Calculated properties

Formula; Space group; Case; Method; V/N [Å3/atom]
Ba-Sr-Ag compound Ba2SrAg; P4mm; -; r²SCAN; 46.4
ordered Sc0.5In0.5N; R-3m; at 9 GPa; revTPSS; 11.6